| Crystal | Symmetry | Case | Method | Remark | Lowest stable charge [e] |
|---|---|---|---|---|---|
| rutile germanium dioxide | - | N<sub>O</sub>-V<sub>O</sub> | DFT-HSE06 | shallow levels aren't counted | -1 |
| beta-Si3N4 | P63/m | Si on N's site next to Ti on Si's site | DFT-HSE06 | some electrons of Si_N–Ti_Si(-4) may be the host's own; Si_N–Ti_Si(-4) may not be converged; shallow levels aren't counted | -4 |
| zincite (zinc oxide) | - | Ag<sub>Zn</sub>-S<sub>O</sub> | DFT-HSE06 | shallow levels aren't counted | -1 |
| InGaZnO4 | P2/m | Sn on In's site next to W on In's site, an ordered alloy | DFT-HSE06 | shallow levels aren't counted | 2 |
| zinc blende ZnS | - | Cl<sub>S</sub>-V<sub>S</sub> | DFT-HSE06 | the host may rearrange around Cl_S–v_S(-1); shallow levels aren't counted | -1 |
| rutile tin dioxide | P4<sub>2</sub>/mnm | Ta<sub>Sn</sub>-V<sub>Sn</sub> | DFT-HSE06 | Ta_Sn–v_Sn can rearrange into a lower defect; shallow levels aren't counted | -3 |
| monoclinic zirconia | - | La<sub>Zr</sub>-La<sub>Zr</sub> | DFT-HSE06 | shallow levels aren't counted | -2 |
| m-hafnium oxide | - | La<sub>Hf</sub>-Ta<sub>Hf</sub> | DFT-HSE06 | shallow levels aren't counted | -2 |
| zinc blende SiGe | F-43m | C<sub>Si</sub>-P<sub>Ge</sub>, compositionally ordered alloy | DFT-HSE06 | C_Si–P_Ge(-1) can rearrange into a lower defect; shallow levels aren't counted | -1 |
| α-Al2O3 | R-3c | Hf on Al's site next to Zn on Al's site | DFT-HSE06 | Hf_Al–Zn_Al(-2) is lower with its parts further apart; shallow levels aren't counted | -2 |